Calculated properties

Sr₃Au₄Sb₂ [C2/m] by r2SCAN+rVV10 → L* 77, a* -3, CIELAB yellow-blue coordinate b* 0.00, C*ab 3
K₇CaLu₂B₁₅O₃₀ [R32] by HSE06 → calculated minimum direct band gap 6.23 eV, calculated band gap with SOC 6.18 eV, calculated min. direct gap (incl. SOC) 6.21 eV
AlBiS [Cmc2₁], (001) in-plane biaxial strain of -2% by LDA → DOS near EF (about ±0.2 eV) 0.130 states/eV per atom
Pt₂GaSe₃ [P3̄m1] by r2SCAN+rVV10 → density of electronic states at εF 0.21 per eV per atom
MnAl₂Si [P6₃/mmc] by r2SCAN → Mn 3d orbital occupancy per atom 6.3, occupied Mn 3d band centre relative to EF -1.59 eV, Al 3p orbital occupancy per atom 2.2, occupied Al 3p band centre relative to EF -4.44 eV, Si 3p orbital occupancy per atom 2.7, occupied Si 3p band centre relative to EF -4.24 eV
LaYIrGe₂ [C2/m] by r2SCAN → ε″ (interband, 3 eV) 12, ε″ (interband, 5 eV) 10
Y₃Ni₁₃Ru₂ [Cmmm] by r2SCAN → density 8.23 g/cm^3, energy relative to competing phases 38 meV per atom, cohesive energy 4.98 eV/atom, N(EF) 0.82 per eV per atom
Sr₂TiPt₄Sn₃ [P4̄m2] by r2SCAN → magnitude of the spin contribution to the titanium magnetic moment in the presence of SOC 0.82 Bohr magnetons
Cs₂PdBr₄Cl₂ [I4/mmm] by r2SCAN+rVV10 → Pd–Cl nearest-neighbor distance 2.34 Å, Pd–Br nearest-neighbor distance 2.49 Å, Cs–Cl nearest-neighbor distance 3.66 Å
Fm3̄m ZrO₂(111) on a P4₂/mnm ZnF₂(100) substrate by r2SCAN+rVV10 → work of separation 1.57 J/m², minimum distance across the interface d_min 1.91 Å, interface dipole potential step ΔV -0.840 eV
SrAlF₆ [Fm3̄m] by r2SCAN → EFG tensor eigenvalue Vzz for Sr 0.00 ×10²¹ V/m², EFG tensor eigenvalue Vzz for Al 0.00 ×10²¹ V/m², EFG tensor eigenvalue Vzz for F 2.77 ×10²¹ V/m², (Vxx − Vyy)/Vzz at the F site 0.00
Co₂Ni₆Pt [C2/m] by r2SCAN → magnitude of the spin contribution to the cobalt magnetic moment in the presence of SOC 2.00 Bohr magnetons, magnitude of the spin contribution to the nickel magnetic moment in the presence of SOC 0.81 Bohr magnetons, magnitude of the spin contribution to the platinum magnetic moment in the presence of SOC 0.36 Bohr magnetons, net spin moment μS from a spin-orbit calculation 8.54 μB per formula unit